Computed values

Crystal  Symmetry  System  Functional  Result
CuAu-ordered In0.5Ga0.5P  P-4m2, no. 115  -0.5% uniaxial strain parallel to [001]  MACE-MPA-0 (machine-learned potential)  strain energy Es 0.127 meV per atom; tension-positive uniaxial stress -0.344 GPa
AlB3P4  Cm  +0.8% biaxial strain in the (010) plane  DFT-PBEsol  strain energy Es 1.822 meV per atom; average in-plane stress (tensile positive) 2.696 GPa
Li2TaNbO6  Amm2, no. 38  +1% biaxial strain parallel to (001), zero out-of-plane strain  revTPSS  strain energy Es 1.412 meV per atom; average in-plane stress (tensile positive) 1.907 GPa
ordered PtSe0.5S0.5  Fmmm, no. 69  uniaxially strained by -2.25% along [100], zero transverse strain  DFT (LDA)  strain energy Es 6.450 meV per atom; tension-positive uniaxial stress -4.508 GPa